First-principles data

tetragonal Nb₃Ta₂Zr in P4/mmm, no. 123 by DFT (r2SCAN) -> number of electrons in occupied 4d states per Zr atom 3.1, band center ε_4d − EF of occupied Zr states -1.39 eV, number of electrons in occupied 5d states per Ta atom 4.0, band center ε_5d − EF of occupied Ta states -1.67 eV, number of electrons in occupied 4d states per Nb atom 4.3, band center ε_4d − EF of occupied Nb states -1.62 eV